DFT results

r2SCAN gives trigonal Ca2Au2PbBi [P3m1] a cell volume of 156.2 Å³ and a number of atoms in the cell of 6.

PBEsol predicts that tetragonal Mn5CdS [P4/mmm] has a cell volume of 91.60 Å³ and a number of atoms in the cell of 7.

HSE06 gives orthorhombic Ta2ZnAl [Amm2] a cell volume (8 atoms) of 130.7 Å³.

LDA predicts that BaCaMn2O6 [P4/mmm] (remark: not the ground state) has a cell volume (10 atoms) of 106.8 Å³.

PET-OMat-S (machine-learned potential) predicts that NbPt7 [Fm-3m] has a cell volume (32 atoms) of 506.2 Å³.

PBEsol gives monoclinic Ag2P2O7 [C2/m] a cell volume (Z = 2) of 278.5 Å³.

LDA gives C1b MgAgAs a cell volume (Z = 4) of 230.6 Å³ and a volume per atom of 19.21 Å³.

LDA gives TiSn2S6 [C2/m] a cell volume of 366.6 Å³, a number of atoms in the cell of 18 and a volume per atom of 20.36 Å³.

r2SCAN predicts that tetragonal Bi7Ga16WS32 [I4] has a cell volume of 2751 Å³ and a number of atoms in the cell of 112.

PBE predicts that orthorhombic Ge3Si3N8 [Imm2] has a cell volume of 260.8 Å³ and a number of formula units Z of 2.

r2SCAN gives tetragonal ThGa2 [I4_1/amd] a cell volume of 266.1 Å³, a number of formula units Z of 4 and a volume per atom of 22.18 Å³.

PBEsol gives triclinic MgHgSe2 [P1] a cell volume of 220.0 Å³ and a number of formula units Z of 2.

PBE gives cubic CdHgCo4O8 [F-43m] a cell volume of 610.2 Å³ and a number of formula units Z of 4.

MS2 predicts that cubic Ga4C [Pm-3m] has a cell volume of 79.95 Å³ and a number of atoms in the cell of 5.

PBEsol gives orthorhombic MgZn3S3Te [Amm2] a cell volume of 354.5 Å³ and a number of formula units Z of 2.

r2SCAN predicts that monoclinic La6Ge2C [P2_1/c] has a cell volume (Z = 2) of 551.0 Å³.

r²SCAN+rVV10 predicts that rock-salt LiBr [Fm-3m] has a cell volume of 160.9 Å³, a number of formula units Z of 4 and a volume per atom of 20.12 Å³.

PBE+D3(BJ) gives brucite MgH2O2 [P-3m1] a cell volume (Z = 1) of 39.83 Å³.

r2SCAN gives tetragonal CaCo2SiGe [I4mm] a cell volume of 153.3 Å³ and a number of atoms in the cell of 10.

HSE06+D3(BJ) predicts that tetragonal LaBiO2I2 [P4mm] has a cell volume (6 atoms) of 143.7 Å³.

r2SCAN gives tetragonal BaYZrPdAu [I4/mmm] a cell volume (Z = 32) of 4741 Å³.

PBE gives monoclinic LuScSi2O7 [C2] a cell volume of 271.5 Å³, a number of atoms in the cell of 22 and a volume per atom of 12.34 Å³.

r2SCAN gives monoclinic TlCr3S5 [C2/m] a cell volume of 691.2 Å³, a number of formula units Z of 4 and a volume per atom of 19.20 Å³.

r2SCAN predicts that Na2Cd3F8 [R-3m] has a cell volume (hexagonal axes) of 615.4 Å³, a number of formula units Z of 3 and a volume per atom of 15.78 Å³.